Calculated properties

DFT (r2SCAN) run on antiperovskite Y3SnC finished: permittivity at 633 nm (ε1) = 5.6, permittivity at 633 nm (ε2) = 16
DFT (r2SCAN) run on Co2MnGa (P4/mmm) finished: permittivity at 633 nm (ε1) = 6.9, permittivity at 633 nm (ε2) = 19
DFT (r2SCAN) run on Sr2RhC2 (#164) finished: permittivity at 633 nm (ε1) = 6.0, permittivity at 633 nm (ε2) = 7.4
DFT (r2SCAN) run on LaNiPN (P4/nmm) finished: permittivity at 633 nm (ε1) = 6.6, permittivity at 633 nm (ε2) = 5.1
DFT (r2SCAN) run on Sr2MgAl2 (#71) finished: permittivity at 633 nm (ε1) = -7.7, permittivity at 633 nm (ε2) = 11
DFT (r2SCAN) run on Nb5Zn (#123) finished: permittivity at 633 nm (ε1) = -7.5, permittivity at 633 nm (ε2) = 25
DFT (r2SCAN) run on Y2PdPt5 (Pbam) finished: permittivity at 633 nm (ε1) = 17, permittivity at 633 nm (ε2) = 22
DFT (r2SCAN) run on Li4AgAl (#71) finished: permittivity at 633 nm (ε1) = -13, permittivity at 633 nm (ε2) = 8.7
DFT (r2SCAN) run on Co5Ni3 (I-4m2) finished: permittivity at 633 nm (ε1) = -9.1, permittivity at 633 nm (ε2) = 20
DFT (r2SCAN) run on orthorhombic dimolybdenum carbide finished: permittivity at 633 nm (ε1) = 3.3, permittivity at 633 nm (ε2) = 24
DFT (r2SCAN) run on LaScGa3 (#63) finished: permittivity at 633 nm (ε1) = 1.3, permittivity at 633 nm (ε2) = 17
DFT (r2SCAN) run on Ti6CrRh5 (#65) finished: permittivity at 633 nm (ε1) = 0.45, permittivity at 633 nm (ε2) = 30